Computed values

r2SCAN run on MnAgZn₄ (space group P4/mmm) finished: worst-axis resistivity scaling figure of merit ρ0 × λ = 13.2 ×10⁻¹⁶ Ω m²
HSE06 run on Cs2SiSe3 (space group C2/m) finished: theoretical electronic band gap = 3.16 eV